Simulation summary

1. ZnS in P3m1, trigonal: r2SCAN elastic constant C11 130 GPa, elastic constant C12 59.4 GPa, elastic constant C13 45.1 GPa, elastic constant C33 147 GPa, elastic constant C44 30.6 GPa, elastic constant C14 3.9 GPa
2. beta-NaOH·4H₂O: r2SCAN+rVV10 elastic constant C11 26.2 GPa, elastic constant C12 8.5 GPa, elastic constant C13 11.0 GPa, elastic constant C22 26.8 GPa, elastic constant C23 12.7 GPa, elastic constant C33 43.3 GPa
3. Mg₂RhIn₃ in Pmma, orthorhombic: r2SCAN elastic constant C11 111 GPa, elastic constant C12 42.5 GPa, elastic constant C13 41.4 GPa, elastic constant C22 59.9 GPa, elastic constant C23 68.6 GPa, elastic constant C33 116 GPa
4. orthorhombic Co₂Si: r2SCAN elastic constant C44 145 GPa, elastic constant C55 88.3 GPa, elastic constant C66 129 GPa
5. SrLaPt₂As₂ in P-3m1, trigonal: r2SCAN elastic constant C11 187 GPa, elastic constant C12 109 GPa, elastic constant C13 41.6 GPa, elastic constant C33 120 GPa, elastic constant C44 34.0 GPa, elastic constant C14 -2.5 GPa
6. C₁₄H₁₀CoN₆O₄ in Cc, monoclinic: r2SCAN+rVV10 elastic constant C46 -1.5 GPa
7. B-type AlP₃O₉: r2SCAN elastic constant C11 155 GPa, elastic constant C12 28.7 GPa, elastic constant C13 36.2 GPa, elastic constant C22 106 GPa, elastic constant C23 25.4 GPa, elastic constant C33 132 GPa
8. Ca(NH₃)(H₅BN)₂ in P2₁/c, monoclinic: r2SCAN+rVV10 elastic constant C44 5.6 GPa, elastic constant C55 7.8 GPa, elastic constant C66 8.6 GPa, elastic constant C15 0.2 GPa, elastic constant C25 1.7 GPa, elastic constant C35 0.3 GPa
9. Pd₈Bi₂P in Immm, orthorhombic: r2SCAN elastic constant C11 203 GPa, elastic constant C12 110 GPa, elastic constant C13 111 GPa, elastic constant C22 177 GPa, elastic constant C23 116 GPa, elastic constant C33 162 GPa
10. Pt₂NiAl in P4/mmm, tetragonal: r2SCAN elastic constant C11 348 GPa, elastic constant C12 167 GPa, elastic constant C13 181 GPa, elastic constant C33 304 GPa, elastic constant C44 127 GPa, elastic constant C66 149 GPa
11. Fe₇(AsO₄)₆ in P-1, triclinic: r2SCAN+U elastic constant C11 223 GPa, elastic constant C12 74.3 GPa, elastic constant C13 66.0 GPa, elastic constant C22 174 GPa, elastic constant C23 67.1 GPa, elastic constant C33 135 GPa
12. Ba2SrLaSe4 in P2/m: r2SCAN+rVV10 elastic constant C44 42.4 GPa, elastic constant C55 41.2 GPa, elastic constant C66 29.9 GPa, elastic constant C15 -16.0 GPa, elastic constant C25 16.6 GPa, elastic constant C35 -0.2 GPa
13. Ti₆Ir₅Zn in C2/m, monoclinic: r2SCAN elastic constant C44 87.5 GPa, elastic constant C55 57.7 GPa, elastic constant C66 59.1 GPa, elastic constant C15 25.8 GPa, elastic constant C25 -0.1 GPa, elastic constant C35 -11.9 GPa
14. La6Ge3S14 in P3: r2SCAN elastic constant C11 102 GPa, elastic constant C12 39.5 GPa, elastic constant C13 48.8 GPa, elastic constant C33 98.6 GPa, elastic constant C44 35.3 GPa, elastic constant C14 0.5 GPa
15. Nb₃Sb(PO₄)₆ in R3, rhombohedral: r2SCAN elastic constant C11 97.1 GPa, elastic constant C12 39.0 GPa, elastic constant C13 37.6 GPa, elastic constant C33 66.2 GPa, elastic constant C44 43.2 GPa, elastic constant C14 -15.4 GPa
16. BiGa₂Al(BO₃)₄ in C2, monoclinic: r2SCAN elastic constant C44 61.9 GPa, elastic constant C55 99.9 GPa, elastic constant C66 93.1 GPa, elastic constant C15 -30.1 GPa, elastic constant C25 -44.4 GPa, elastic constant C35 -38.6 GPa
17. La4SnAsTe2 in P2/m: r2SCAN+rVV10 elastic constant C46 20.6 GPa
18. Ti4TaMn in C2/m: r2SCAN elastic constant C11 257 GPa, elastic constant C12 117 GPa, elastic constant C13 95.4 GPa, elastic constant C22 238 GPa, elastic constant C23 97.5 GPa, elastic constant C33 247 GPa
19. Zr₂SnGeTe₂ in P-4m2, tetragonal: r2SCAN elastic constant C11 161 GPa, elastic constant C12 64.8 GPa, elastic constant C13 57.1 GPa, elastic constant C33 142 GPa, elastic constant C44 62.1 GPa, elastic constant C66 84.3 GPa
20. Hf₃Pd₄In in P4/mmm, tetragonal: r2SCAN elastic constant C11 220 GPa, elastic constant C12 106 GPa, elastic constant C13 136 GPa, elastic constant C33 159 GPa, elastic constant C44 44.8 GPa, elastic constant C66 13.7 GPa
21. ScSe in Cmcm, orthorhombic: r2SCAN+rVV10 (remark: elastically unstable) elastic constant C11 167 GPa, elastic constant C12 16.2 GPa, elastic constant C13 59.4 GPa, elastic constant C22 36.3 GPa, elastic constant C23 21.8 GPa, elastic constant C33 165 GPa
22. Ti₂Ir₅Si in Pbam, orthorhombic: r2SCAN elastic constant C44 178 GPa, elastic constant C55 184 GPa, elastic constant C66 129 GPa
23. HfRh3Zn2 in P-3m1: r2SCAN elastic constant C11 314 GPa, elastic constant C12 146 GPa, elastic constant C13 130 GPa, elastic constant C33 335 GPa, elastic constant C44 67.9 GPa, elastic constant C14 -15.1 GPa
24. C₁₂H₂₆Cl₂N₂O₄Pd in P-1, triclinic: r2SCAN+rVV10 elastic constant C11 33.6 GPa, elastic constant C12 11.8 GPa, elastic constant C13 12.5 GPa, elastic constant C22 22.2 GPa, elastic constant C23 10.1 GPa, elastic constant C33 27.0 GPa